Laboratory data

[experimental] BaS (face-centered cubic, Fm-3m, 8 atoms per cell): volume of the conventional unit cell = 258.5 Å³, or 32.31 Å³ per atom